First-principles data

r²SCAN run on Sn4Ge in Imma, (001) surface finished: surface energy = 0.70 J/m2
r²SCAN+U run on AgF5Ni in C2/c, (010) slab, top layer a half-occupied layer of F, then 3 F finished: surface energy = 0.46 J/m2